Calculated properties

Calculations on HfZr2Se6 (P-31c) with r²SCAN0 (remark: doubtful: it includes the strain energy of another functional's geometry) yield an energy difference ΔE with respect to the P-31m arrangement having 67% dissimilar-atom pairs of -0.027 meV per atom.